At the HSE06+SOC level, electrons in RbMo3Se3 (space group P63/m) shows a S (300 K, doping 1e+18 cm⁻³) of -1 uV/K, a S (300 K, doping 1e+19 cm⁻³) of -6 uV/K and a S (300 K, doping 1e+21 cm⁻³) of -23 uV/K.
According to rVV10, C8H9NTe (space group P-1, no. 2) has a CBM effective mass of 1.00 m_e.
At the r2SCAN shifted to the HSE06 gap level, CuInSnS4 thiospinel (space group Imma, no. 74) shows a calculated onset–gap separation (E_onset − E_gap) of 0.19 eV, a direct optical absorption onset E_onset at 10 μm⁻¹ of 2.11 eV, an absorption coefficient at 589 nm from direct transitions of 10 per μm and an ideal solar cell efficiency for a 0.5 μm thick absorber with direct absorption only of 26.6 %.
At the r2SCAN meta-GGA level, Cd2Pb2SeTe3 (space group Fmm2, no. 42) shows a CBM effective mass of 0.28 m_e.
At the r2SCAN meta-GGA level, a (101)-oriented Sc5Rh2Ga4 surface (space group Pbam, no. 55) shows a surface energy of 1.55 J m-2.
At the r2SCAN with HSE06 band edges level, Nd on the Na site (Nd_Na) in Rb2NaAl6F21 (space group C2, no. 5) (remark: further charges may be stable; By its imaginary polar vibration the perfect crystal would distort at 0 K, and these numbers are for the undistorted form) shows a ZPL position for hole capture by a center of charge +1 of 7.80 eV, a Franck–Condon relaxation energy on hole trapping by the +1 charge state of 1.48 eV, a mean energy of the phonons coupled to hole capture by a centre of charge +1 of 60 meV, a Huang–Rhys factor S (lower bound, hole capture, q = +1) of 24.7, a classical barrier for nonradiative hole capture in charge state +1 of 6.77 eV and a luminescence band maximum for radiative capture of a hole by the defect with charge +1 of 6.32 eV.
According to HSE06 hybrid DFT, Sn3Si5 (space group I-42m, no. 121) has a lowest optical phonon frequency at Γ (imaginary shown as negative) of 82.58 cm⁻¹.
According to r2SCAN meta-GGA, Y2Zn5Ge (space group Cmcm) has a Ge-site Vzz of -2.90 ×10²¹ V/m², a η of the EFG at Ge of 0.29, a magnitude of the Ge quadrupole coupling constant of 13.8 MHz and a highest Ge NQR frequency of 2.28 MHz.
At the r2SCAN meta-GGA level, Zr2V3Si (space group P6_3/mmc, no. 194) shows a Drude plasma frequency of 2.23 eV, a Fermi-surface rms average of vF of 2.30 ×10⁵ m/s, an electrical resistivity times electron MFP of 25.0 ×10⁻¹⁶ Ω m², a lowest Drude plasma frequency of 2.11 eV, a largest intraband plasma frequency of 2.29 eV and a best-axis ρλ of 23.9 ×10⁻¹⁶ Ω m².
At the HSE06 hybrid DFT level, Sc on the Si site paired with Ti on the Si site (Sc_Si–Ti_Si) in 4H-carborundum (space group P6_3mc, no. 186) shows an association energy for (Sc_Si-Ti_Si) (q = 0) from Sc_Si (q = 0) + Ti_Si (q = 0) (energy cost of separating the pair) of 0.09 eV and an association energy for (Sc_Si-Ti_Si) (q = -1) from Sc_Si (q = -1) + Ti_Si (q = 0) (energy cost of separating the pair) of 0.13 eV.
At the r2SCAN with HSE06 band edges level, Zr on the Er site (Zr_Er) in Er3CuSnS7 (space group P6_3, no. 173) (growth conditions most conducive to defect formation) shows a ΔEf(q = +1) with the Fermi energy at the VBM of -0.57 eV.
According to r2SCAN+U, Ca2NiWO6 (space group C2/m, no. 12) has an avg. Bader charge (Ca) of 1.62 e, an avg. Bader charge (Ni) of 1.38 e, an avg. Bader charge (W) of 3.18 e and an avg. Bader charge (O) of -1.30 e.
According to r2SCAN with HSE06 band edges, the interface between Sm and CdTe(110) (remark: this method failed a lab check: a barrier's change between two contacts on one III–V crystal; this method failed a lab check: a barrier's change between two nitrides or other such compounds on Si or Ge; 4f levels left out) has a ΦBn of -0.144 eV and a ΦBp of 1.39 eV.
According to r2SCAN+rVV10, a-Hf0.48Zr0.31Al0.21O1.703N0.128 (remark: a learned potential made the glass) has a harmonic vibrational heat capacity per unit mass at 100 K of 0.135 J/(g K), a harmonic vibrational heat capacity per unit mass at 150 K of 0.209 J/(g K), a harmonic vibrational heat capacity per unit mass at 200 K of 0.270 J/(g K), a harmonic vibrational heat capacity per unit mass at 250 K of 0.316 J/(g K), a harmonic vibrational heat capacity per unit mass at 300 K of 0.350 J/(g K) and a harmonic vibrational heat capacity per unit mass at 400 K of 0.394 J/(g K).
According to r2SCAN meta-GGA, Sc2Pt6B (space group R-3m, no. 166) (remark: metallic, and in good metals electrons carry most of the heat) has a B/G of 7.48, a vl of 4.04 km/s, a shear wave velocity of 1.36 km/s, a Debye-averaged speed of sound of 1.55 km/s, a Debye temperature θD of 186 K and a minimum lattice thermal conductivity κ_min of 0.61 W/(m·K).
At the r2SCAN with HSE06 band edges level, Tb on the Bi site (Tb_Bi) in BiZn2VO6 (space group P-1, no. 2) (remark: 4f levels left out) shows a (0/+) donor level above the valence band of 0.84 eV and a (0/+) donor level below the conduction band of 3.21 eV.
According to HSE06 hybrid DFT, ZnGaPS (space group R3m, no. 160) has a calculated min. direct gap of 2.85 eV.
At the r2SCAN meta-GGA level, MgNb2B6 (space group P6/mmm, no. 191) shows a calculated band-gap energy of 0.00 eV.
According to r2SCAN+rVV10, YSc4Sb5 (space group Immm, no. 71) has a total DOS at the Fermi energy calculated with SOC of 0.14 per eV per atom.
At the PBEsol+DMFT level, CrRh4CuGa2 (space group P4/mmm, no. 123) (under 5 GPa pressure) shows a max. long-lived d moment (PM state) of 2.929 μ_B and a max. d-shell μ_inst of 3.266 μ_B.
At the r2SCAN+rVV10 level, Li2ThI6 (space group P-31c, no. 163) shows a calculated band-gap energy of 3.38 eV.
At the r2SCAN meta-GGA level, CaCdVO4 (space group Cm, no. 8) shows a formation energy from the elements of -2.27 eV per atom.
According to r2SCAN meta-GGA, Ba3CaZn3 (space group Cmcm, no. 63) has a L* (CIELAB colour) of 83, a CIELAB a* of 0.00, a CIE b* of 5 and a CIELAB chroma C* of 5.
According to r2SCAN and r2SCAN+rVV10, ilmenite-type TlSbO3 (space group R-3) has a frequency of the highest polar LO mode of 663 cm⁻¹.
At the r2SCAN+rVV10 level, Cs4In2BiSb3 (space group Cmcm, no. 63) shows a modulus of rigidity (G) of 8 GPa and a Young's modulus (Y) of 21 GPa.
According to HSE06 hybrid DFT, Mo3W (space group Pm-3n) has an atomic volume of 15.8 Å^3/atom.
At the r2SCAN+rVV10 level, bismuth manganese trioxide (BiMnO3) (space group C2/c, no. 15) shows a formation energy from the elements of -1.75 eV per atom.
At the r2SCAN meta-GGA level, AgPS3 (space group C2/m, no. 12) shows an Ag-site Vzz of 8.54 ×10²¹ V/m², a η of the EFG at Ag of 0.02, a P-site Vzz of -3.69 ×10²¹ V/m² and a η of the EFG at P of 0.58.
At the r2SCAN+U level, CsTl2NpI8 (space group P-1, no. 2) shows a magnetic moment at the Np site of 3.17 μ_B.
According to r2SCAN+SOC, mobile electrons in ZnAlPS (space group R3m, no. 160) has a S (300 K, doping 1e+18 cm⁻³) of -482 uV/K, a S (300 K, doping 1e+19 cm⁻³) of -287 uV/K, a S (300 K, doping 1e+20 cm⁻³) of -118 uV/K and a S (300 K, doping 1e+21 cm⁻³) of -33 uV/K.
At the PET-OMAD-S (machine-learned potential) level, PbGe (space group Imm2) (remark: metallic, and in good metals electrons carry most of the heat; the lattice part leaves out scattering by electrons, so may be too high) shows a mean phonon thermal conductivity κph at a temperature of 300 K of 4.079 W/(m·K) and a lattice thermal conductivity (κxx + κyy + κzz)/3 at 300 K with one isotope per element of 4.111 W/(m·K).
At the r2SCAN+SOC level, Fe6Ga2C (space group P4/mmm, no. 123) shows a mL(C) with spins along the a direction of -0.001 μ_B.